Formula  Symmetry  Method  Remark  Net moment [μB per formula unit]
GeSi4As  R-3m  r2SCAN+rVV10  -  0.00
CoPt2  Immm  r2SCAN+rVV10  -  2.75
Au3TiTe4  P2/m  r2SCAN+rVV10  the magnetic order is undecided  0.63
PtTi2O6  P-31m  r2SCAN  -  0.00
ScSiTe3  R-3  r2SCAN+rVV10  -  0.00
GaAl2N3  Cm  HSE06  -  0.00
AuCrS2  R3m  r2SCAN  -  0.00
BaZrNbSe5  P1  r2SCAN  the magnetic order is undecided  0.11
Mg2Gd3Cd  Cmmm  PBEsol  another spin order may be lower  22.76
Fe3Al3Ge2  P-1  r2SCAN  -  0.00
Sc4TaN5  Immm  r2SCAN  -  0.00
neptunyl(VI) fluoride (NpO2F2)  R-3m  r2SCAN+rVV10  -  0.00